DFT-r2SCAN gives Gd2GeO5 (C2/c) a square root of the per-axis mean-square displacement (MSD) of Gd at 298 K of 0.075 Å, a square root of the per-axis mean-square displacement (MSD) of Ge at 298 K of 0.070 Å and a square root of the per-axis mean-square displacement (MSD) of O at 298 K of 0.098 Å.

DFT-r2SCAN predicts that magnesium copper aluminum sulfide (Mg2CuAlS4) (I-42m) has a compression modulus of 71 GPa.

r2SCAN+rVV10 shifted to the HSE06 gap predicts that lithium promethium telluride (LiPmTe2) (R-3m) has a refractive index perpendicular to the c axis at 589 nm of 3.29 and a n (E ∥ c, λ = 589 nm) of 3.07.

DFT-r2SCAN predicts that Ge1 N1 Sr1 (P4/nmm) has a (ρλ)_max (worst transport axis) of 104 ×10⁻¹⁶ Ω m².

r2SCAN+rVV10 with HSE06 band edges predicts that the WS2 (0001)/Cu3TaS4 (110) heterojunction has a valence band offset ΔE_v (positive if lower in Cu3TaS4) of -0.23 eV and a conduction band offset ΔE_c (positive if lower in Cu3TaS4) of -1.57 eV.

r2SCAN with HSE06 band edges predicts that an O vacancy in Ga1 N1 O2 Zn2 (Cmc21) (remark: further charges may be stable) has a zero-phonon line for electron capture in charge state +1 of 1.33 eV, a relaxation energy for electron capture in charge state +1 of 0.83 eV, a mean energy of the phonons coupled to electron capture by a center of charge +1 of 30 meV, a lower limit of the Huang-Rhys parameter for electron capture at q = +1 of 27.5 and a classical electron capture barrier ΔE_b (initial charge +1) of 0.08 eV.

a fit to the RPA's screening (on r2SCAN's bands) gives Zn5Al2S8 (C2) a screening wave vector of 1.27 Å⁻¹.

DFT-r2SCAN gives lanthanum ruthenium gallium boride (La2Ru2Ga2B) (C2/m) a shortest Ru–B bond length of 1.94 Å, a shortest Ru–Ga bond length of 2.50 Å and a shortest La–B bond length of 2.90 Å.